Calculated properties

ZrS3 monolayer in contact with Ru (10-10); r2SCAN+rVV10 (remark: the sheet didn't stay whole); unrelaxed work of adhesion: 4.327 J m-2; interlayer spacing at the contact: 1.621 angstrom; work function Φ of the contact: 4.847 eV; VL shift on addition of the two-dimensional layer: -0.013 eV
monolayer HfS2 on Cu(111); r2SCAN+rVV10; unrelaxed work of adhesion: 0.943 J m-2; interlayer spacing at the contact: 2.28 angstrom; work function Φ of the contact: 4.97 eV; VL shift on addition of the two-dimensional layer: 0.0274 eV
ZrS3 monolayer in contact with Pt (110); r2SCAN+rVV10 (remark: the sheet didn't stay whole); unrelaxed work of adhesion: 2.326 J m-2; interlayer spacing at the contact: 1.977 angstrom; work function Φ of the contact: 5.375 eV; VL shift on addition of the two-dimensional layer: -0.365 eV
SnO monolayer in contact with Tl (0001); r2SCAN+rVV10; unrelaxed work of adhesion: 0.379 J m-2; interlayer spacing at the contact: 3.15 angstrom; work function Φ of the contact: 3.62 eV